{"formula": "γ-Ti3O5", "sg": "C2/c", "xc": "r2SCAN+U", "unit cell volume (32 atoms) [Å³]": 348.8}
{"formula": "Ca4 Cu3 Zn1", "sg": "#25", "xc": "PBEsol", "conventional cell volume [Å³]": 187.8, "number of atoms in the cell": 8, "volume per atom [Å³]": 23.48}